Formula & Space group & Method & Result & lab value \\
\hline
La$_{6}$Ir$_{3}$Sn & P2$_{1}$/m, #11 & r²SCAN & energy above hull 19 meV/atom; cohesive energy 5.60 eV/atom; states at Fermi level 0.69 per eV per atom; unenhanced Sommerfeld coefficient 16.4 mJ/(mol K²); density 8.31 g/cm³; formation energy with spin-orbit coupling -0.754 eV/atom & - \\
CaLa$_{3}$Bi$_{2}$ & P-4m2, #115 & r2SCAN+rVV10 & energy above hull 83 meV/atom; cohesive energy 4.18 eV/atom; states at Fermi level 0.52 per eV per atom; unenhanced Sommerfeld coefficient 7.38 mJ/(mol K²); density 7.10 g/cm³; formation energy with spin-orbit coupling -0.831 eV/atom & - \\
ScNb2Ru5B2 & Cmmm & r²SCAN & energy above hull 0.0 meV/atom; cohesive energy 6.66 eV/atom; states at Fermi level 0.40 per eV per atom; unenhanced Sommerfeld coefficient 9.4 mJ/(mol K²); density 9.37 g/cm³ & - \\
YIrAl & Pnma & r²SCAN & energy above hull 0.0 meV/atom; cohesive energy 5.96 eV/atom; states at Fermi level 0.55 per eV per atom; unenhanced Sommerfeld coefficient 3.90 mJ/(mol K²); density 8.93 g/cm³; formation energy with spin-orbit coupling -1.002 eV/atom & - \\
Au$_{7}$Sb & C2/m, #12 & r²SCAN & energy above hull 71 meV/atom; cohesive energy 3.25 eV/atom; states at Fermi level 0.28 per eV per atom; unenhanced Sommerfeld coefficient 5.20 mJ/(mol K²); density 16.81 g/cm³; formation energy with spin-orbit coupling 0.068 eV/atom & - \\
Fe$_{3}$NiP$_{8}$ & P2/m, #10 & r²SCAN & energy above hull 16 meV/atom; cohesive energy 4.23 eV/atom; states at Fermi level 0.13 per eV per atom; unenhanced Sommerfeld coefficient 3.6 mJ/(mol K²); density 5.10 g/cm³ & - \\
MoBr$_{3}$Cl & C2/m, #12 & r2SCAN+U+rVV10 & energy above hull 103 meV/atom; states at Fermi level 0.35 per eV per atom; unenhanced Sommerfeld coefficient 4.15 mJ/(mol K²); density 4.41 g/cm³ & - \\
Rh$_{4}$CuGa$_{3}$ & R-3m, #166 & r²SCAN & energy above hull 0.0 meV/atom; cohesive energy 4.90 eV/atom; states at Fermi level 0.34 per eV per atom; unenhanced Sommerfeld coefficient 6.32 mJ/(mol K²); density 10.7 g/cm³ & - \\
Mo$_{2}$GaC & P-6m2, #187 & r²SCAN & energy above hull 110 meV/atom; cohesive energy 5.49 eV/atom; states at Fermi level 0.53 per eV per atom; unenhanced Sommerfeld coefficient 5.04 mJ/(mol K²); density 8.72 g/cm³ & Mo2GaC (P63/mmc): density 8.79 g/cm³ (theoretical density from lattice parameters) \\
Ca$_{3}$Fe$_{2}$Ge$_{4}$ & C2/m, #12 & r²SCAN & energy above hull 81 meV/atom; cohesive energy 3.91 eV/atom; states at Fermi level 0.33 per eV per atom; unenhanced Sommerfeld coefficient 7.02 mJ/(mol K²); density 4.67 g/cm³ & - \\
Y$_{3}$Ir$_{3}$Al & Cmcm, #63 & r²SCAN & energy above hull 4 meV/atom; cohesive energy 6.29 eV/atom; states at Fermi level 0.53 per eV per atom; unenhanced Sommerfeld coefficient 8.68 mJ/(mol K²); density 10.01 g/cm³; formation energy with spin-orbit coupling -0.944 eV/atom & - \\
Co$_{5}$PdSe$_{8}$ & F-43m, #216 & r²SCAN & energy above hull 13 meV/atom; cohesive energy 3.76 eV/atom; states at Fermi level 0.39 per eV per atom; unenhanced Sommerfeld coefficient 12.9 mJ/(mol K²); density 6.84 g/cm³ & - \\
TaVWMo & F-43m & r²SCAN & energy above hull 91 meV/atom; cohesive energy 6.62 eV/atom; states at Fermi level 0.84 per eV per atom; unenhanced Sommerfeld coefficient 7.92 mJ/(mol K²); density 13.59 g/cm³; formation energy with spin-orbit coupling -0.062 eV/atom & - \\
Y$_{10}$NiCd$_{3}$ & P6$_{3}$/mmc, #194 & r²SCAN & energy above hull 0.0 meV/atom; cohesive energy 3.77 eV/atom; states at Fermi level 0.65 per eV per atom; unenhanced Sommerfeld coefficient 21.6 mJ/(mol K²); density 5.39 g/cm³ & - \\
Zr$_{5}$Co$_{2}$Cu & I4/mcm, #140 & r²SCAN & energy above hull 81 meV/atom; cohesive energy 5.35 eV/atom; states at Fermi level 0.69 per eV per atom; unenhanced Sommerfeld coefficient 12.96 mJ/(mol K²); density 7.23 g/cm³ & - \\
Ni2InGe & P21/m & r²SCAN & energy above hull 48 meV/atom; cohesive energy 4.10 eV/atom; states at Fermi level 0.39 per eV per atom; unenhanced Sommerfeld coefficient 3.64 mJ/(mol K²); density 8.35 g/cm³ & - \\
NiPt2Cu2 & C2/m & r²SCAN & energy above hull 47 meV/atom; cohesive energy 4.87 eV/atom; states at Fermi level 0.62 per eV per atom; unenhanced Sommerfeld coefficient 7.25 mJ/(mol K²); density 14.7 g/cm³; formation energy with spin-orbit coupling -0.101 eV/atom & - \\
Y$_{2}$Cu$_{3}$InGa$_{4}$ & P-4m2, #115 & r²SCAN & energy above hull 22 meV/atom; cohesive energy 3.86 eV/atom; states at Fermi level 0.32 per eV per atom; unenhanced Sommerfeld coefficient 7.5 mJ/(mol K²); density 7.07 g/cm³ & - \\
W$_{2}$AlB$_{2}$ & P4/mbm, #127 & r²SCAN & energy above hull 4 meV/atom; cohesive energy 6.72 eV/atom; states at Fermi level 0.35 per eV per atom; unenhanced Sommerfeld coefficient 4.15 mJ/(mol K²); density 12.76 g/cm³; formation energy with spin-orbit coupling -0.320 eV/atom & - \\
La$_{2}$Mn$_{2}$Ni$_{15}$ & R-3m, #166 & r²SCAN & energy above hull 45 meV/atom; cohesive energy 4.61 eV/atom; states at Fermi level 0.77 per eV per atom; unenhanced Sommerfeld coefficient 34.4 mJ/(mol K²); density 8.47 g/cm³ & - \\
Nb$_{4}$VIr$_{5}$ & P4/mmm, #123 & r²SCAN & energy above hull 8 meV/atom; cohesive energy 7.19 eV/atom; states at Fermi level 0.72 per eV per atom; unenhanced Sommerfeld coefficient 17.0 mJ/(mol K²); density 14.91 g/cm³; formation energy with spin-orbit coupling -0.588 eV/atom & - \\
V$_{12}$NiPt$_{3}$ & Pmmm, #47 & r²SCAN & energy above hull 16 meV/atom; cohesive energy 5.26 eV/atom; states at Fermi level 1.06 per eV per atom; unenhanced Sommerfeld coefficient 39.8 mJ/(mol K²); density 9.67 g/cm³; formation energy with spin-orbit coupling -0.413 eV/atom & - \\
RbAgBrCl$_{2}$ & P4/mmm, #123 & r2SCAN+rVV10 & energy above hull 8 meV/atom; cohesive energy 2.87 eV/atom; states at Fermi level 0.24 per eV per atom; unenhanced Sommerfeld coefficient 2.80 mJ/(mol K²); density 4.20 g/cm³ & - \\
Rh$_{5}$Ga$_{4}$Sn & P4/mmm, #123 & r²SCAN & energy above hull 44 meV/atom; cohesive energy 4.82 eV/atom; states at Fermi level 0.30 per eV per atom; unenhanced Sommerfeld coefficient 7.2 mJ/(mol K²); density 10.65 g/cm³; formation energy with spin-orbit coupling -0.632 eV/atom & - \\
Ba2PtGaO6 & R-3m & r²SCAN & energy above hull 40 meV/atom; cohesive energy 4.96 eV/atom; states at Fermi level 0.40 per eV per atom; unenhanced Sommerfeld coefficient 9.5 mJ/(mol K²); density 7.75 g/cm³; formation energy with spin-orbit coupling -2.020 eV/atom & - \\
Y$_{2}$Fe$_{2}$C$_{3}$ & C2/m, #12 & r²SCAN & energy above hull 117 meV/atom; cohesive energy 5.99 eV/atom; states at Fermi level 0.45 per eV per atom; unenhanced Sommerfeld coefficient 7.35 mJ/(mol K²); density 6.23 g/cm³ & - \\
Ni$_{2}$Pt$_{2}$Cu & Immm, #71 & r²SCAN & energy above hull 30 meV/atom; cohesive energy 5.02 eV/atom; states at Fermi level 0.82 per eV per atom; unenhanced Sommerfeld coefficient 9.70 mJ/(mol K²); density 14.82 g/cm³; formation energy with spin-orbit coupling -0.098 eV/atom & - \\
ordered Sr$_{2.5}$Ca$_{2.5}$Mg & C2/m, #12 & r²SCAN & energy above hull 65 meV/atom; cohesive energy 1.88 eV/atom; states at Fermi level 1.15 per eV per atom; unenhanced Sommerfeld coefficient 16.26 mJ/(mol K²); density 2.14 g/cm³ & - \\
MoRu3Si2 & P4/mmm & r²SCAN & energy above hull 0.0 meV/atom; cohesive energy 6.12 eV/atom; states at Fermi level 0.36 per eV per atom; unenhanced Sommerfeld coefficient 5.04 mJ/(mol K²); density 9.66 g/cm³ & - \\
ZnCrN2 & Pna21 & r²SCAN & energy above hull 57 meV/atom; cohesive energy 4.05 eV/atom; states at Fermi level 0.08 per eV per atom; unenhanced Sommerfeld coefficient 0.76 mJ/(mol K²); density 5.37 g/cm³ & - \\
Ba$_{7}$BiSe$_{5}$ & Cmcm, #63 & r2SCAN+rVV10 & energy above hull 27 meV/atom; cohesive energy 4.49 eV/atom; states at Fermi level 0.13 per eV per atom; unenhanced Sommerfeld coefficient 3.9 mJ/(mol K²); density 5.15 g/cm³; formation energy with spin-orbit coupling -2.050 eV/atom & - \\
CaAg$_{2}$Sn$_{2}$ & C2/m, #12 & r²SCAN & energy above hull 40 meV/atom; cohesive energy 3.17 eV/atom; states at Fermi level 0.34 per eV per atom; unenhanced Sommerfeld coefficient 4.00 mJ/(mol K²); density 6.69 g/cm³; formation energy with spin-orbit coupling -0.300 eV/atom & - \\